ordered NiSn₁.₂₅Ge₀.₇₅ (P4̄3m, #215), +2.4% strain applied along the [001] axis
functional: HSE
lowest zone-center optical phonon frequency (negative if imaginary): 51.60 1/cm

ordered InAs₀.₇₅P₀.₂₅ (Pmm2, #25), p-type conduction
functional: r²SCAN + spin-orbit coupling
remark: The undoped crystal's own electrons and holes change the coefficient by 10 μV/K or more up to 10¹⁸ per cm³ at 600 K and up to 10¹⁹ at 900 K, and the second set's often at heavier doping and lower temperature too. Those values, of which some even have their sign reversed, hang on the gap, and on giving electrons and holes the same relaxation time. r2SCAN usually makes a gap too narrow. HSE06 gives these bands a gap of 0.59 eV
maximum PF/τ at 300 K with a Seebeck coefficient of at least 100 μV/K in magnitude: 6.6 ×10¹⁰ W/(m K² s)

indium gallium zinc oxide (R3m, #160), substitutional Be on the In site
functional: r²SCAN with HSE06 band edges
remark: further charges may be stable
number of unpaired electrons (q = +3): 0.00
number of unpaired electrons (q = +2): 1
number of unpaired electrons (q = 0): 1
number of unpaired electrons (q = -1): 0.00

Ga₉Rh₂Sc₃ (Immm, #71)
functional: r²SCAN
ρλ product along the least favorable axis: 27.0 ×10⁻¹⁶ Ω m²